Calculated properties

LiNb₃O₈ [C2/c, monoclinic]
functional: r²SCAN
mean nearest-neighbour (NN) distance of niobium for a coordination number of 6: 2.013 Å